BiFeO3 (bismuth iron oxide) (Cc); DFT (r2SCAN); ΔH_f -1.48 eV/atom
MgO6Sn5 (Pmm2); rVV10; atomic volume 18.6 Å³ per atom
hexagonal close-packed lanthanum metal; AM05 (remark: doubtful); near-Fermi-level density of states (DOS, window half-width ≈ 0.2 eV) 1.787 states/eV per atom; average v_F 3.253 10⁵ m/s
ordered Sn0.0625Si0.4375Ge0.5 (P-4m2), under an applied pressure of 2 GPa; DFT (PBEsol); lattice parameter a 3.934 angstrom; unit-cell edge length c 22.24 angstrom; density 4.326 g cm⁻³; average nearest-neighbor distance 2.397 angstrom; shortest Sn–X distance (X in the first shell) 2.557 angstrom; longest Sn–X distance (X = first-shell neighbor) 2.557 angstrom
YbAuBi (P63mc); anisotropic Eliashberg theory in r2SCAN; T_c (anisotropic Eliashberg, r2SCAN) 0.0 K
AlCdZr2Ni4In2 (Amm2); LAK (remark: doubtful: it includes the strain energy of another functional's geometry); ΔH_f -0.17 eV/atom
HPd3Zr5 (P6_3/mcm); DFT (r2SCAN); ΔH_f -0.47 eV/atom
BaCsH6Rh (F-43m); hybrid DFT (HSE06); calculated smallest valence-to-conduction band separation at the same k-point 4.02 eV
Au5Cd (R32); DFT (r2SCAN); net magnetic moment μ 0.00 μ_B/atom
CuO3Ta (R-3c); SevenNet-0+D3(BJ) (machine-learned potential); ΔH_f -2.03 eV/atom
CaCu5-type Ni5Th; DFT (r2SCAN); largest site-resolved magnetic moment 0.40 μ_B; net magnetization 0.19 T; magnitude of the spin polarization at the Fermi level 49 %; lowest energy among non-FM spin configurations, referenced to FM 17 meV per magnetic atom
CGe3Si4 (P-43m); DFT (PBE); atomic volume 18.6 Å³ per atom
SnO2 (tin(IV) oxide) (P3_221); hybrid DFT (HSE06); calculated bandgap 3.45 eV [experiment: SnO2 (P42/mnm): band gap = 3.5 eV (n-type electrode)]
hexagonal diamond (carbon); DFT (PBEsol); elastic stiffness constant C33 1337 GPa; elastic stiffness constant C44 462.0 GPa; ν_VRH 0.076; Vickers hardness (empirical model) 80.45 GPa; v_L (polycrystal) 18.12 km/s; isotropic aggregate V_S 12.27 km/s [experiment: C (diamond, Fd-3m): Poisson's ratio = 0.07 (indenter), Vickers hardness = 100 GPa (microhardness), longitudinal speed of sound = 18 km/s (293 K), transverse speed of sound = 12.3 km/s (derived from measured elastic constants)]
Na2Mg(CO3)2 (R-3); DFT (r2SCAN); ΔH_f -2.04 eV/atom
FeMnPdSi (F-43m); DFT (PBEsol); elastic stiffness constant C12 183.9 GPa; elastic stiffness constant C44 99.19 GPa; maximum spin magnetic moment on a single atom 3.110 μ_B; ν_VRH 0.350; v_L (polycrystal) 6.074 km/s; isotropic aggregate V_S 2.916 km/s